Calculated properties

## U2ZrS5 (Pnma)
r2SCAN meta-GGA results
net magnetic moment per f.u.: 6.0 μB

## tetragonal Sr2MnVO6 (P4/mmm, #123)
DFT-LDA results
remark: another spin order may be lower
net magnetic moment per f.u.: 2.72 μB

## cubic Gd3GaC (Pm-3m, #221)
r2SCAN meta-GGA results
remark: another spin order may be lower
net magnetic moment per f.u.: 21.25 μB

## trigonal RuTi2O6 (P312, #149)
TPSS results
remark: another spin order may be lower
net magnetic moment per f.u.: 2.00 μB

## cubic Gd4Rh7Sb6 (Im-3m, #229)
PBE+U results
net magnetic moment per f.u.: 0.00 μB

## cubic LiPt3 (Pm-3m, #221)
r2SCAN meta-GGA results
net magnetic moment per f.u.: 0.00 μB

## LiMnF3 (P6322)
r2SCAN meta-GGA results
remark: not the ground state
net magnetic moment per f.u.: 5.0 μB

## AgCuV2O4 (P-6m2)
HSE03 results
remark: doubtful: it relaxed to a cell whose proportions differ from the given one's by over 8%; another spin order may be lower
net magnetic moment per f.u.: 4.0 μB

## tetragonal La4Mn3O10 (I4/mmm, #139)
r2SCAN meta-GGA results
remark: another spin order may be lower
net magnetic moment per f.u.: 13.01 μB

## orthorhombic Rb2ZnO2 (Ibam, #72)
r2SCAN meta-GGA results
net magnetic moment per f.u.: 0.00 μB

## Ba2FeLi (R3m)
DFT-LDA results
net magnetic moment per f.u.: 0.00 μB

## Sr2VSe4 (I4/mmm)
DFT-LDA results
remark: another spin order may be lower
net magnetic moment per f.u.: 1.09 μB

## rhombohedral Li3AuN4 (R-3m, #166)
r2SCAN meta-GGA results
net magnetic moment per f.u.: 0.00 μB

## monoclinic SnS2O7 (Cc, #9)
GGA-PBE results
net magnetic moment per f.u.: 0.00 μB

## CrVSe3 (R-3)
r2SCAN meta-GGA results
net magnetic moment per f.u.: 5.0 μB

## corundum-type Co4Nb2O9
HSEsol results
remark: in its own antiferromagnetic order
net magnetic moment per f.u.: 0.00 μB

## monoclinic NaCrAs2O7 (P21, #4)
r2SCAN meta-GGA results
remark: another spin order may be lower
net magnetic moment per f.u.: 3.00 μB

## UPb2 (Cmmm)
HSE06 hybrid DFT results
remark: another spin order may be lower
net magnetic moment per f.u.: 3.02 μB

## tetragonal Lu6CoRhNi4 (I4/mmm, #139)
HSE06 hybrid DFT results
remark: another spin order may be lower
net magnetic moment per f.u.: 3.09 μB

## orthorhombic AgPb2BS4 (Amm2, #38)
r2SCAN+rVV10 results
net magnetic moment per f.u.: 0.00 μB

## trigonal InAlN2 (P3m1, #156)
r2SCAN meta-GGA results
net magnetic moment per f.u.: 0.00 μB

## Ba(PF6)2 (P-421m)
r2SCAN+rVV10 results
net magnetic moment per f.u.: 0.00 μB

## nowackiite (Cu6Zn3As4S12)
r2SCAN meta-GGA results
net magnetic moment per f.u.: 0.00 μB

## CuAlTe2 (P-4m2)
HSE06+D3 results
net magnetic moment per f.u.: 0.00 μB

## chalcopyrite CuFeS2
revTPSS results
remark: in its own antiferromagnetic order
net magnetic moment per f.u.: 0.00 μB

## Cr2OSe (P21/m)
r2SCAN meta-GGA results
net magnetic moment per f.u.: 0.00 μB

## trigonal Sr7YAl16Si16O64 (P-3, #147)
r2SCAN meta-GGA results
remark: the magnetic order is undecided
net magnetic moment per f.u.: 0.73 μB

## cubic La3AlC (Pm-3m, #221)
r2SCAN+rVV10 results
net magnetic moment per f.u.: 0.00 μB

## rhombohedral RbSbO3 (R-3, #148)
r2SCAN+rVV10 results
net magnetic moment per f.u.: 0.00 μB

## orthorhombic Be2Cr2Co (Pnnm, #58)
GGA-PBE results
net magnetic moment per f.u.: 0.00 μB

## cubic LiIn4GeBi3 (P-43m, #215)
r2SCAN+rVV10 results
net magnetic moment per f.u.: 0.00 μB

## rhombohedral V3ZrS8 (R-3m, #166)
mTASK results
remark: another spin order may be lower
net magnetic moment per f.u.: 3.02 μB